Simulation summary

Compound, Symmetry, Functional, Remark, Result
CsGdCu2P2, "P-3m1, No. 164", r2SCAN, -, unit cell volume (6 atoms) 132.8 Å³
CrMoPt6, "P-6m2, No. 187", HSE06, doubtful, unit cell volume 120.1 Å³; number of formula units Z 1
SrNi2Zn, "R3m, No. 160", r2SCAN, -, unit cell volume (hexagonal axes) 231.6 Å³; number of atoms in the cell 12
thorium oxyfluoride (ThOF2), "C2/m, No. 12", r2SCAN, -, unit cell volume 221.6 Å³; number of formula units Z 4
TlCdInCl6, "P312, No. 149", PET-MAD-S 1.6 (machine-learned potential), -, unit cell volume (Z = 1) 277.5 Å³
CrNbC2, "P-6m2, No. 187", PBEsol, -, unit cell volume 38.85 Å³; number of atoms in the cell 4
Sr2AuGa3, P-6m2, SevenNet-0 (machine-learned potential), -, unit cell volume 158.7 Å³; number of formula units Z 1
Pt2Ga, "Pnma, No. 62", r2SCAN, -, unit cell volume (12 atoms) 178.8 Å³
EuMgCd, "P-62m, No. 189", r2SCAN, -, unit cell volume (9 atoms) 253.5 Å³
Ca8Mo15O32Se, "P1, No. 1", r2SCAN+U, -, unit cell volume 756.0 Å³; number of atoms in the cell 56
Cu2CdSnTe2S2, "Fmm2, No. 42", PET-OMat-S (machine-learned potential), -, unit cell volume 836.1 Å³; number of atoms in the cell 32; volume per atom 26.13 Å³
Na5Cd2As3, "I4/mmm, No. 139", LDA, -, unit cell volume 445.1 Å³; number of formula units Z 2
MgZnS2, I41/amd, r2SCAN, -, unit cell volume 270.2 Å³; number of formula units Z 4
BaHgNpBr6, "P312, No. 149", r2SCAN+rVV10, -, unit cell volume 372.6 Å³; number of formula units Z 1; volume per atom 41.40 Å³
SrY2F8, C2/m, HSE06, -, unit cell volume 293.6 Å³; number of atoms in the cell 22
Pt2CuAl, Pmmm, HSEsol, -, unit cell volume (4 atoms) 53.77 Å³